Calculated properties

[r2SCAN+rVV10] ScZrTe4 (space group P2/m): abs(C_Q) for Zr = 12.0 MHz, frequency of the uppermost Zr NQR line = 3.45 MHz